Simulation summary

Sr$_{2}$SnSe$_{3}$F$_{2}$ (#62) by r2SCAN shifted to the HSE06 gap => theoretical optical absorption onset relative to E$_{g}$ 0.04 eV, energy at which direct absorption first reaches 10 per micrometre 3.49 eV, direct optical absorption coefficient α at λ = 589 nm 0.00 per μm, maximum theoretical PV efficiency for a 0.5-micrometer-thick absorber (direct absorption only) 12.1 %
BiInSe (#62) by r2SCAN+rVV10 shifted to the HSE06 gap => theoretical optical absorption onset relative to E$_{g}$ 0.16 eV, energy at which direct absorption first reaches 10 per micrometre 1.72 eV, direct optical absorption coefficient α at λ = 589 nm 19 per μm, maximum theoretical PV efficiency for a 0.5-micrometer-thick absorber (direct absorption only) 27.2 %
Bi2Te3 (C2/m) by r2SCAN shifted to the HSE06 gap + spin-orbit coupling => theoretical optical absorption onset relative to E$_{g}$ 0.04 eV, energy at which direct absorption first reaches 10 per micrometre 0.93 eV, direct optical absorption coefficient α at λ = 589 nm 75 per μm, maximum theoretical PV efficiency for a 0.5-micrometer-thick absorber (direct absorption only) 10.2 %
K3BiAs6Se12 (P-3) by r2SCAN+rVV10 shifted to the HSE06 gap => theoretical optical absorption onset relative to E$_{g}$ 0.17 eV, energy at which direct absorption first reaches 10 per micrometre 2.74 eV, direct optical absorption coefficient α at λ = 589 nm 0.21 per μm, maximum theoretical PV efficiency for a 0.5-micrometer-thick absorber (direct absorption only) 17.4 %
Sr$_{2}$MnMoO$_{6}$ (#87) by r2SCAN+U shifted to the HSE06 gap => theoretical optical absorption onset relative to E$_{g}$ 0.05 eV, energy at which direct absorption first reaches 10 per micrometre 1.55 eV, maximum theoretical PV efficiency for a 0.5-micrometer-thick absorber (direct absorption only) 30.4 %
K$_{2}$SnAs$_{2}$Se$_{6}$ (#147) by r2SCAN+rVV10 shifted to the HSE06 gap => theoretical optical absorption onset relative to E$_{g}$ 0.35 eV, energy at which direct absorption first reaches 10 per micrometre 1.81 eV, direct optical absorption coefficient α at λ = 589 nm 8.2 per μm, maximum theoretical PV efficiency for a 0.5-micrometer-thick absorber (direct absorption only) 22.2 %
Y4N2S3 (C2/m) by r2SCAN shifted to the HSE06 gap => theoretical optical absorption onset relative to E$_{g}$ 0.93 eV, energy at which direct absorption first reaches 10 per micrometre 3.61 eV, direct optical absorption coefficient α at λ = 589 nm 0.00 per μm, maximum theoretical PV efficiency for a 0.5-micrometer-thick absorber (direct absorption only) 4.1 %
LiTlCdTe$_{2}$ (#12) by r2SCAN+rVV10 shifted to the HSE06 gap => theoretical optical absorption onset relative to E$_{g}$ 0.14 eV, energy at which direct absorption first reaches 10 per micrometre 2.52 eV, direct optical absorption coefficient α at λ = 589 nm 0.23 per μm, maximum theoretical PV efficiency for a 0.5-micrometer-thick absorber (direct absorption only) 17.8 %
barium gallium uranium bromide (BaGa2UBr8) (P2/m) by r2SCAN+U shifted to the HSE06 gap => theoretical optical absorption onset relative to E$_{g}$ 0.18 eV, energy at which direct absorption first reaches 10 per micrometre 4.63 eV, direct optical absorption coefficient α at λ = 589 nm 0.00 per μm, maximum theoretical PV efficiency for a 0.5-micrometer-thick absorber (direct absorption only) 12.0 %
TlMgVBr$_{6}$ (#5) by r2SCAN+U+rVV10 shifted to the HSE06 gap => theoretical optical absorption onset relative to E$_{g}$ 0.15 eV, energy at which direct absorption first reaches 10 per micrometre 3.57 eV, direct optical absorption coefficient α at λ = 589 nm 0.00 per μm, maximum theoretical PV efficiency for a 0.5-micrometer-thick absorber (direct absorption only) 16.4 %
CsBiSeS (#160) by r2SCAN shifted to the HSE06 gap + spin-orbit coupling => theoretical optical absorption onset relative to E$_{g}$ 0.41 eV, energy at which direct absorption first reaches 10 per micrometre 2.04 eV, direct optical absorption coefficient α at λ = 589 nm 14 per μm, maximum theoretical PV efficiency for a 0.5-micrometer-thick absorber (direct absorption only) 20.5 %
NbRhS$_{4}$ (#31) by r2SCAN+rVV10 shifted to the HSE06 gap => theoretical optical absorption onset relative to E$_{g}$ 0.06 eV, energy at which direct absorption first reaches 10 per micrometre 0.95 eV, direct optical absorption coefficient α at λ = 589 nm 6.9 per μm, maximum theoretical PV efficiency for a 0.5-micrometer-thick absorber (direct absorption only) 26.4 %
ScIrO4 (P21/c) by r2SCAN shifted to the HSE06 gap => theoretical optical absorption onset relative to E$_{g}$ 0.14 eV, energy at which direct absorption first reaches 10 per micrometre 1.37 eV, direct optical absorption coefficient α at λ = 589 nm 72 per μm, maximum theoretical PV efficiency for a 0.5-micrometer-thick absorber (direct absorption only) 29.0 %
BaInAlTe$_{4}$ (#125) by r2SCAN shifted to the HSE06 gap + spin-orbit coupling => theoretical optical absorption onset relative to E$_{g}$ 0.47 eV, energy at which direct absorption first reaches 10 per micrometre 2.52 eV, direct optical absorption coefficient α at λ = 589 nm 1.5 per μm, maximum theoretical PV efficiency for a 0.5-micrometer-thick absorber (direct absorption only) 19.2 %
zinc oxide (ZnO) (#108) by r2SCAN shifted to the HSE06 gap => theoretical optical absorption onset relative to E$_{g}$ 0.04 eV, energy at which direct absorption first reaches 10 per micrometre 3.33 eV, direct optical absorption coefficient α at λ = 589 nm 0.00 per μm, maximum theoretical PV efficiency for a 0.5-micrometer-thick absorber (direct absorption only) 8.8 %
silicon diarsenide (SiAs$_{2}$) (#62) by r2SCAN+rVV10 shifted to the HSE06 gap => theoretical optical absorption onset relative to E$_{g}$ 0.15 eV, energy at which direct absorption first reaches 10 per micrometre 2.68 eV, direct optical absorption coefficient α at λ = 589 nm 7.3 per μm, maximum theoretical PV efficiency for a 0.5-micrometer-thick absorber (direct absorption only) 27.2 %
C$_{8}$HCsN$_{4}$O$_{2}$ (#2) by r2SCAN+rVV10 shifted to the HSE06 gap => theoretical optical absorption onset relative to E$_{g}$ 0.04 eV, energy at which direct absorption first reaches 10 per micrometre 2.46 eV, direct optical absorption coefficient α at λ = 589 nm 0.00 per μm, maximum theoretical PV efficiency for a 0.5-micrometer-thick absorber (direct absorption only) 11.1 %
rubidium lithium vanadium sulfide (RbLi2VS4) (Ama2) by r2SCAN+rVV10 shifted to the HSE06 gap => theoretical optical absorption onset relative to E$_{g}$ 0.20 eV, energy at which direct absorption first reaches 10 per micrometre 3.03 eV, direct optical absorption coefficient α at λ = 589 nm 0.00 per μm, maximum theoretical PV efficiency for a 0.5-micrometer-thick absorber (direct absorption only) 8.2 %
RbKNaF4 (Cmc21) by r2SCAN shifted to the HSE06 gap => theoretical optical absorption onset relative to E$_{g}$ 0.04 eV, energy at which direct absorption first reaches 10 per micrometre 2.22 eV, direct optical absorption coefficient α at λ = 589 nm 0.00 per μm, maximum theoretical PV efficiency for a 0.5-micrometer-thick absorber (direct absorption only) 12.2 %
CuGaTeS (Cc) by r2SCAN shifted to the HSE06 gap => theoretical optical absorption onset relative to E$_{g}$ 0.16 eV, energy at which direct absorption first reaches 10 per micrometre 2.53 eV, direct optical absorption coefficient α at λ = 589 nm 4.0 per μm, maximum theoretical PV efficiency for a 0.5-micrometer-thick absorber (direct absorption only) 25.7 %
Tl$_{3}$UGe$_{2}$Se$_{6}$ (#12) by r2SCAN+rVV10 shifted to the HSE06 gap => theoretical optical absorption onset relative to E$_{g}$ 0.13 eV, energy at which direct absorption first reaches 10 per micrometre 1.88 eV, direct optical absorption coefficient α at λ = 589 nm 11 per μm, maximum theoretical PV efficiency for a 0.5-micrometer-thick absorber (direct absorption only) 27.1 %
Mn3Cr3Te2O16 (P1) by r2SCAN+U shifted to the HSE06 gap => theoretical optical absorption onset relative to E$_{g}$ 0.22 eV, energy at which direct absorption first reaches 10 per micrometre 2.89 eV, direct optical absorption coefficient α at λ = 589 nm 6.9 per μm, maximum theoretical PV efficiency for a 0.5-micrometer-thick absorber (direct absorption only) 23.2 %
InGeAsS (#156) by r2SCAN+rVV10 shifted to the HSE06 gap => theoretical optical absorption onset relative to E$_{g}$ 0.10 eV, energy at which direct absorption first reaches 10 per micrometre 2.12 eV, direct optical absorption coefficient α at λ = 589 nm 8.5 per μm, maximum theoretical PV efficiency for a 0.5-micrometer-thick absorber (direct absorption only) 27.4 %
BaWN3 (P1) by r2SCAN shifted to the HSE06 gap => theoretical optical absorption onset relative to E$_{g}$ 0.13 eV, energy at which direct absorption first reaches 10 per micrometre 2.52 eV, direct optical absorption coefficient α at λ = 589 nm 0.00 per μm, maximum theoretical PV efficiency for a 0.5-micrometer-thick absorber (direct absorption only) 12.3 %